When ZrCrN2 (space group P4/mmm) is calculated with DFT-PBE, the cell volume is 43.57 Å³ and the number of formula units Z is 1.
When ZrNi4Sn (space group F-43m) is calculated with DFT-r2SCAN, the cell volume (Z = 4) is 324.2 Å³.
We ran DFT-r2SCAN on MnOF (space group P41212) (remark: not the ground state) and found that its cell volume (Z = 4) is 128.1 Å³ and its volume per atom is 10.67 Å³.
When VSCl (space group Pmmn) is calculated with r2SCAN+D4, the cell volume is 121.5 Å³, the number of atoms in the cell is 6 and the volume per atom is 20.25 Å³.
When MgZrNi2Bi2 (space group I-42d) is calculated with DFT-r2SCAN, the cell volume is 480.7 Å³, the number of atoms in the cell is 24 and the volume per atom is 20.03 Å³.
When In2Bi2Te5 (space group P-3m1) is calculated with HSE06+D3(BJ), the cell volume (9 atoms) is 273.0 Å³ and the volume per atom is 30.33 Å³.
We ran r2SCAN+D3(BJ) on 4H-GaSe and found that its cell volume (Z = 8) is 391.6 Å³.
When LiCaN (space group P63/mmc) is calculated with DFT-r2SCAN, the cell volume (6 atoms) is 72.90 Å³ and the volume per atom is 12.15 Å³.
When ThNF (space group R-3m) is calculated with r2SCAN+D4, the cell volume (hexagonal axes, Z = 6) is 280.8 Å³.
We ran DFT-HSE06 on FeCoNi2 (space group P4/mmm) and found that its cell volume is 45.39 Å³, its number of formula units Z is 1 and its volume per atom is 11.35 Å³.
When Li2Zn(CO3)2 (space group R-3) is calculated with r2SCAN+rVV10, the cell volume (hexagonal axes, Z = 3) is 294.0 Å³.
We ran DFT-r2SCAN on ilmenite-type TiSnO3 and found that its cell volume (hexagonal axes, 30 atoms) is 483.0 Å³.